{"formula": "ordered YPt₂In₀.₅Ga₁.₅", "sg": "P4̄m2", "xc": "DFT (r2SCAN)", "energy above the ground-state hull [meV atom⁻¹]": 54, "cohesive energy (E_coh) [eV atom⁻¹]": 5.18, "density of states at the Fermi energy [per eV per atom]": 0.49, "Sommerfeld constant without mass enhancement [mJ/(mol K²)]": 5.70, "ρ [g cm⁻³]": 11.23, "ΔEf with SOC [eV atom⁻¹]": -0.980}
{"formula": "K3SbS4", "sg": "Cmc21", "xc": "r²SCAN+rVV10", "heat capacity at constant volume (50 K) [J/(mol K)]": 71.2, "heat capacity at constant volume (100 K) [J/(mol K)]": 129.6, "heat capacity at constant volume (200 K) [J/(mol K)]": 172.8, "heat capacity at constant volume (298 K) [J/(mol K)]": 186.4, "heat capacity at constant volume (600 K) [J/(mol K)]": 196.0, "heat capacity at constant volume (1000 K) [J/(mol K)]": 198.4}
{"formula": "Hf2CrMn", "sg": "Fm-3m", "case": "-2% uniaxial strain along [111]", "xc": "PBEsol+DMFT", "electronic specific heat coefficient [mJ/(mol K²)]": 42.08}
{"formula": "MnFeRuAs", "sg": "F4̄3m", "xc": "DFT (r2SCAN)", "energy above the ground-state hull [meV atom⁻¹]": 233, "cohesive energy (E_coh) [eV atom⁻¹]": 4.32, "density of states at the Fermi energy [per eV per atom]": 0.44, "Sommerfeld constant without mass enhancement [mJ/(mol K²)]": 4.16, "ρ [g cm⁻³]": 9.26}